In2Tl3KI6 (space group C2/m) by r2SCAN+rVV10 -> VBM-referenced center of mass of the occupied In 5s partial DOS -2.89 eV, per-atom electron population of the occupied In(5p) states 1.0, per-atom electron population of the occupied I(5p) states 5.3, VBM-referenced center of mass of the occupied I 5p partial DOS -2.16 eV
Cu2BaSiS4 (space group I222) by r2SCAN meta-GGA -> VBM-referenced center of mass of the occupied S 3p partial DOS -3.93 eV
AgTl2I3 (space group R-3) by r2SCAN+rVV10 -> VBM-referenced center of mass of the occupied I 5p partial DOS -1.62 eV
InCaKCl4 (space group I4mm) by r2SCAN+rVV10 -> VBM-referenced center of mass of the occupied Cl 3p partial DOS -1.94 eV
Yb2KCsP2 (space group P4mm) by r2SCAN+rVV10 -> VBM-referenced center of mass of the occupied Yb 4f partial DOS -0.09 eV, per-atom electron population of the occupied P(3p) states 4.2, VBM-referenced center of mass of the occupied P 3p partial DOS -2.64 eV
MnBiRbCl6 (space group P-31c) by r2SCAN+U+rVV10 -> VBM-referenced center of mass of the occupied Mn 3d partial DOS -2.48 eV, per-atom electron population of the occupied Cl(3p) states 5.6, VBM-referenced center of mass of the occupied Cl 3p partial DOS -1.98 eV